DFT results

r2SCAN run on Mn2CoSn3 in Cmmm finished: magnetization M = 1.35 μB/atom
r2SCAN run on YRu2RhB2 in Cmmm, (001)-oriented surface, terminated by half a plane of YB2, with Ru2Rh beneath finished: tensile surface stress τ averaged over in-plane directions = 0.3 N/m
r2SCAN run on PdPt2Sn4 in R-3m finished: reflectance trough wavelength = 540 nm, reflectance at the dip = 53 %
r2SCAN with HSE06 band edges run on Sr2Bi2O2Se3 in C2/m, oxygen on the selenium site, Wyckoff site 4i, x = 0.37, y = 0, z = 0.29 (remark: further charges may be stable) finished: zero-phonon transition energy for hole capture by the q = -2 defect = 1.10 eV, relaxation energy for hole capture in charge state -2 = 0.52 eV, mean phonon energy Eph for capture of a hole by the -2 charge state = 23 meV, Huang–Rhys factor (lower bound) for hole capture in the -2 charge state = 23.0, classical nonradiative hole-trapping barrier (defect charge -2 before capture) = 0.16 eV, luminescence peak if a centre of charge -2 captures a hole radiatively = 0.58 eV
r2SCAN+D3(BJ) run on HfZrSe3Te in P-3m1 finished: cell parameter a = 3.810 Å, c = 25.49 Å
r2SCAN run on Cu3Au4Zn in I4/mmm (remark: metallic, and in good metals electrons carry most of the heat) finished: Pugh's ratio B/G = 5.74, speed of longitudinal sound waves = 3.57 km/s, shear-wave speed cs = 1.34 km/s, average elastic wave velocity vm = 1.52 km/s, Debye temperature (ΘD) = 185 K, minimum lattice contribution to the thermal conductivity = 0.58 W/m-K
r2SCAN run on Hf3CuZn8 in R3m finished: net magnetization = 0.11 T, spin polarization at the Fermi level = -15 %
r2SCAN run on La3Au4Zn7 in C2/m finished: bulk modulus B0 = 87 GPa
r2SCAN run on CdSiN2 in Pna21 (remark: signs depend on the cell's orientation) finished: piezoelectric strain constant d15 = -5.5 pC/N, piezoelectric strain constant d24 = -3.9 pC/N, piezoelectric strain constant d31 = -1.3 pC/N, piezoelectric strain constant d32 = -2.6 pC/N, piezoelectric strain constant d33 = 3.6 pC/N
r2SCAN+rVV10 run on Ca2Bi10O17 in Cm finished: n-type DOS effective mass = 1.3 m₀, effective DOS Nc (T = 300 K) = 3.8e+19 cm^-3, energy offset of the second conduction band from the first = 0.05 eV, hole effective mass mp* = 7.1 m₀, effective hole mass for density of states calculations = 10 m₀, valence band effective density of states Nv at 300 K = 8.3e+20 cm^-3
r2SCAN+rVV10 run on CsNpGe2Br8 in R-3 finished: hull distance = 75 meV per atom, cohesive energy per atom = 3.37 eV atom⁻¹, volumetric mass density = 4.53 g/cm3, E_form (SOC) = -1.211 eV atom⁻¹
r2SCAN run on interface between EuSi2 and Si(110), with segregated Sb finished: interface energy = 0.92 J/m²
r2SCAN run on Ca3Nd2PuN6 in C2/m finished: me* = 6.30 m₀
PET-OMat-S (machine-learned potential) run on LaCuAl3 in I4mm (remark: without LO-TO splitting) finished: highest phonon wavenumber at q = 0 (without LO–TO splitting) = 321 cm^-1
r2SCAN run on HfTiVSe6, neutral Se vacancy (next to 2 Hf and 1 Ti) in a sheet, 27-atom cell finished: spin polarization near the Fermi level = 84.26 %, total spin magnetic moment of the cell = 5 μ_B, maximum local spin moment = 1.767 μ_B
r2SCAN run on RuRh2IrGa4 in R-3m finished: Drude plasma energy ħΩ_p = 5.05 eV, rms electron group velocity at EF = 8.60 ×10⁵ m/s, product of resistivity and mean free path = 18.0 ×10⁻¹⁶ Ω m², minimum plasma frequency = 4.81 eV, plasma frequency along the direction where it is highest = 5.16 eV, product of bulk resistivity and mean free path (ρ0λ) along the optimal axis = 17.3 ×10⁻¹⁶ Ω m²
r2SCAN run on Pd2RhTe4 in C2/m finished: bulk modulus B0 = 90 GPa
r2SCAN+rVV10 run on amorphous (Nb2O5)0.51(Ta2O5)0.49 (remark: a learned potential made the glass) finished: harmonic heat capacity at 100 K = 0.155 kJ/(kg K), harmonic heat capacity at 150 K = 0.231 kJ/(kg K), harmonic heat capacity at 200 K = 0.289 kJ/(kg K), harmonic heat capacity at 250 K = 0.333 kJ/(kg K), harmonic heat capacity at 300 K = 0.366 kJ/(kg K), harmonic heat capacity at 400 K = 0.410 kJ/(kg K)
r2SCAN run on ScMnGe in P-62m finished: density of states at the Fermi level = 0.61 per eV per atom
r2SCAN run on Ni5RhIn3PbSn2 in Pmm2 (remark: the magnetic order is undecided) finished: magnetization M = 0.00 μB/atom
r2SCAN run on Zr3TaFe8 in R3m, (10-11)-oriented surface finished: surface energy σ = 2.44 J/m²
DD-RSH-CAM with spin-orbit coupling run on RbC3O3 (rubidium rhodizonate) in C2/m finished: theoretical VBM–CBM gap = 2.31 eV
r2SCAN run on Ti2Ru3Ni2Al3 in P4mm, neutral Ti vacancy (next to 1 Al, 8 Ru and 5 Ti), 40-atom cell finished: density of states within about 0.4 eV of the Fermi energy = 0.418 states/eV per atom
r2SCAN+rVV10 run on C2H12O4S in P21/c finished: linear pressure coefficient of Eg = -14.8 meV/GPa, theoretical derivative of the band gap with respect to ln V = 0.17 eV, theoretical derivative of the smallest direct gap with respect to ln V = 0.15 eV, incompressibility K = 11.8 GPa